Computed values

PBE0 gives rock-salt PbSe (space group Fm-3m) a unit cell volume (8 atoms) of 234.5 Å³ and a volume per atom of 29.31 Å³.
r2SCAN+SOC predicts that PdPt3Cu4 (space group Im-3m) has a unit cell volume of 213.2 Å³, a number of atoms in the cell of 16 and a volume per atom of 13.32 Å³.
DFT (r2SCAN) gives Ca2ZnMoO6 (space group R3) a unit cell volume (hexagonal axes, Z = 3) of 378.0 Å³ and a volume per atom of 12.60 Å³.
hybrid DFT (HSE06) predicts that Co6Mg3Al2Si (space group Immm) has a unit cell volume (24 atoms) of 279.4 Å³ and a volume per atom of 11.64 Å³.
DFT-PBE predicts that Ga3PAsSb (space group Imm2) has a unit cell volume of 296.1 Å³ and a number of formula units Z of 2.
r2SCANh predicts that PbSeS (space group Ima2) has a unit cell volume (12 atoms) of 305.5 Å³ and a volume per atom of 25.46 Å³.
r2SCANh predicts that RbTlI6 (space group Pmn21) has a unit cell volume of 700.3 Å³ and a number of formula units Z of 2.
DFT (r2SCAN) gives CuSe2 (space group P63/mmc) a unit cell volume of 124.4 Å³ and a number of atoms in the cell of 6.
PBEsol+D3(BJ) predicts that naphthalene (C10H8) has a unit cell volume (36 atoms) of 316.1 Å³ and a volume per atom of 8.781 Å³.
rev-vdW-DF2 predicts that SOI2 (space group P2_1/m) has a unit cell volume of 235.2 Å³ and a number of formula units Z of 2.
MACE-MPA-0+D3(BJ) (machine-learned potential) predicts that indium tellurate (space group Cmce) has a unit cell volume of 444.4 Å³, a number of atoms in the cell of 36 and a volume per atom of 12.34 Å³.
GFN1-xTB (tight binding) predicts that Sn (space group P63/mmc) has a unit cell volume (8 atoms) of 275.8 Å³ and a volume per atom of 34.47 Å³.